Formula  Space group  Method  Remark  Result
CsKFe2Si2O8  P21, #4  r2SCAN+U+rVV10  -  total spin moment 0.00 μB per formula unit
MnPdNi6  P4/mmm, #123  r²SCAN  another spin order may be lower  magnetic moment 8.30 μB/formula unit